Calculated properties

| Crystal | Symmetry | System | Theory | Remark | Result |
|---|---|---|---|---|---|
| CeThO4 | P-3m1 | - | r2SCAN+rVV10 | - | ρ_calc 8.70 g/cm³ |
| amorphous Ta76Ga13Nb11 oxide | - | - | r2SCAN+rVV10 | a learned potential made the glass | volumetric mass density 6.881 g/cm³; E 85.128 GPa; average number of nearest neighbors per cation 5.506; average bond length 1.949 Å; formation energy E_f -2.897 eV per atom |
| Au₂CSe | Amm2 | - | r2SCAN+rVV10 | - | ρ_calc 9.64 g/cm³; formation energy ΔE_cp relative to the most competing phases 894 meV/atom; cohesive energy 3.66 eV per atom; D(E_F) 0.25 per eV per atom |
| a-Hf–La–Al–O (21.7 at.% Hf, 10.3 at.% La, 3.6 at.% Al and 64.3 at.% O) | - | - | r2SCAN+rVV10 | a learned potential made the glass | volumetric mass density 7.876 g/cm³; E 119.454 GPa; average number of nearest neighbors per cation 6.372; average bond length 2.211 Å; formation energy E_f -3.705 eV per atom |
| a-GeSe (atomic ratio Ge:Se = 27:73) | - | - | r2SCAN+rVV10 | a learned potential made the glass | density d 4.10 g/cm³ |
| a-SbTeSe (atomic ratio Sb:Te:Se = 21:54.5:24.5) | - | - | a learned potential | - | volumetric mass density 5.658 g/cm³; atomic number density ρ_0 29.767 atoms/nm³; mean coordination number 2.691 |
| InScTe₃ | Cmc2₁ | - | r2SCAN+rVV10 | - | ρ_calc 5.46 g/cm³; formation energy ΔE_cp relative to the most competing phases 18 meV/atom; cohesive energy 3.79 eV per atom |
| V₄BS₈ | F4̄3m | - | r2SCAN | - | ρ_calc 3.76 g/cm³; formation energy ΔE_cp relative to the most competing phases 48 meV/atom; cohesive energy 4.74 eV per atom; D(E_F) 0.19 per eV per atom |
| IrY₂O₆ | P2₁/c | - | r2SCAN | - | ρ_calc 6.60 g/cm³; formation energy ΔE_cp relative to the most competing phases 38 meV/atom; cohesive energy 6.05 eV per atom |
| a-Al–Ti–Ta–O (31.4 at.% Al, 5 at.% Ti, 1.9 at.% Ta and 61.8 at.% O) | - | - | r2SCAN+rVV10 | a learned potential made the glass | density d 3.71 g/cm³ |
| Nb₂TeO₈ | C2/m | - | r2SCAN | - | ρ_calc 4.70 g/cm³ |
| In₅ZnBa₆ | Cmmm | - | r2SCAN | - | ρ_calc 5.32 g/cm³ |
| CoNiCa₂N₂ | P4₂/mnm | - | r2SCAN | - | ρ_calc 4.25 g/cm³ |
| Au₅W | Cmmm | - | r2SCAN | - | ρ_calc 18.79 g/cm³; mean nearest-neighbour distance 2.783 Å; a-axis length 4.336 Å; unit cell dimension b 11.96 Å; lattice parameter c 3.984 Å; average of the 12 shortest interatomic distances from the Au site 2.907 Å |
| Ni₂Co₂Fe | P4/m | superlattice, 1/1 stacking | PBEsol | - | ρ_calc 9.180 g/cm³; mean nearest-neighbour distance 2.431 Å; a-axis length 5.469 Å; lattice parameter c 3.521 Å; mean bond length at the Ni site for 12-fold coordination 2.461 Å; mean bond length at the Co site for 12-fold coordination 2.459 Å |
| FeF₆ | C2/c | - | r2SCAN+U+rVV10 | - | ρ_calc 2.97 g/cm³ |
| V₂HfTiN₄ | P3m1 | - | r2SCAN | - | ρ_calc 7.040 g/cm³; mean nearest-neighbour distance 1.990 Å; a-axis length 3.516 Å; lattice parameter c 8.466 Å; average of the 5 shortest interatomic distances from the Hf site 2.097 Å |
| RhSmS₃ | Pnma | - | r2SCAN | - | ρ_calc 6.23 g/cm³; formation energy ΔE_cp relative to the most competing phases 17 meV/atom |
| amorphous Fe65Co18Nb17 | - | - | r2SCAN | a learned potential made the glass | density d 8.11 g/cm³ |
| a-Al–Si–Y–O (27.8 at.% Al, 6.9 at.% Si, 3.9 at.% Y and 61.4 at.% O) | - | - | r2SCAN+rVV10 | a learned potential made the glass | volumetric mass density 3.272 g/cm³; E 129.627 GPa; average number of nearest neighbors per cation 4.709; average bond length 1.857 Å; formation energy E_f -3.234 eV per atom |
| amorphous Fe61B21P18 | - | - | r2SCAN | a learned potential made the glass | density d 6.69 g/cm³ |
| a-Si–Ba–Zr–O (20.8 at.% Si, 11.5 at.% Ba, 4.8 at.% Zr and 62.8 at.% O) | - | - | r2SCAN+rVV10 | a learned potential made the glass | volumetric mass density 3.821 g/cm³; E 54.8 GPa; average number of nearest neighbors per cation 5.38; average bond length 2.223 Å; formation energy E_f -3.21 eV per atom |
| PtIrW₂ | Pmm2 | superlattice, 1/1 stacking | r2SCAN | - | ρ_calc 20.75 g/cm³; mean nearest-neighbour distance 2.743 Å; a-axis length 2.757 Å; unit cell dimension b 4.472 Å; lattice parameter c 4.899 Å; mean bond length at the Pt site for 12-fold coordination 2.776 Å |
| Au₂C₃S₃ | P1̄ | - | PBEsol | - | ρ_calc 6.309 g/cm³; mean nearest-neighbour distance 1.772 Å; a-axis length 4.369 Å; unit cell dimension b 8.330 Å; lattice parameter c 8.918 Å |